With HISS, we obtain for CaO2 (Immm) a unit cell volume (Z = 2) of 75.61 Å³ and a volume per atom of 12.60 Å³.